Crystal, Space group, Case, Method, Remark, Result
GaAmO3, P63/mmc, -, r²SCAN, -, net moment 0.0 μB per atom
IrGe2, C2/m, -, GGA-PBEsol, -, energy of formation -0.3 eV per atom
TiSCl, Pmmn, -, r2SCAN+D4, -, shear modulus 24 GPa; Young's modulus 57 GPa
PdCuAu14, P4/mmm, -, r²SCAN, -, field gradient Vzz (Cu) -0.29 ×10²¹ V/m²; field gradient's asymmetry (Cu) 0.00; quadrupole coupling size (Cu) 1.54 MHz; highest NQR line (Cu) 0.769 MHz
amorphous 90.5Ga2O3·9.5ZnO, -, -, r2SCAN+rVV10, a learned potential made the glass; this method failed its lab check; its conductivities tend to be low, Allen-Feldman thermal conductivity (100 K) 0.504 W/(m K); Allen-Feldman thermal conductivity (150 K) 0.675 W/(m K); Allen-Feldman thermal conductivity (200 K) 0.788 W/(m K); Allen-Feldman thermal conductivity (250 K) 0.866 W/(m K); Allen-Feldman thermal conductivity (400 K) 0.989 W/(m K); Allen-Feldman thermal conductivity (500 K) 1.03 W/(m K)
KSrPSe4, P21/m, -, HSE, -, calculated band gap 2.5 eV
Ba3Al2N4(011) surface, Pnna, "a half layer of N termination above a half layer of Al, a half layer of N and Ba, from the bulk band edges", r²SCAN, -, surface ionization energy 2.3 eV
ordered PtGe0.5Sn0.5(100) surface, Pmmn, film thickness 6.0 Å, HSE, -, calculated band gap 0.0 eV